Rb3Po4O12 [Im-3m]
functional: r2SCAN with the coupling to phonons
Sommerfeld coefficient γ in r2SCAN: 8.79 mJ/(mol K²)

B4CN2 [Imma]
functional: r2SCAN with the coupling to phonons
Sommerfeld coefficient γ in r2SCAN: 1.48 mJ/(mol K²)